First-principles data

BLYP predicts that ZrTa3C4 in Cmmm has a unit cell volume of 192.6 Å³, a number of atoms in the cell of 16 and a volume per atom of 12.04 Å³.
r²SCAN predicts that WMoRuCu in Pmm2, No. 25 has a cell volume V (Z = 1) of 56.90 Å³.